| Compound | Space group | Theory | Remark | Net moment per formula unit [μB] |
|---|---|---|---|---|
| iron(II) tantalate | P42/mnm | r2SCAN | other calculations of this phase find no net moment | 4.00 |
| FePd4Cu4 | I4/mmm | r2SCAN | - | 4.22 |
| MAX-phase V2GaC | - | r2SCAN | - | 0.00 |
| CsRb2GdF6 | C2/m | r2SCAN | - | 7.0 |
| B2 ScPt | Pm-3m | PBEsol | - | 0.00 |
| Na4Bi2Te | C2/m | r2SCAN+rVV10 | - | 0.00 |
| RhIr3Si2 | P21/m | r2SCAN | - | 0.00 |
| TaTiVZrS8 | P2/m | r2SCAN+D3(BJ) | another spin order may be lower | 1.96 |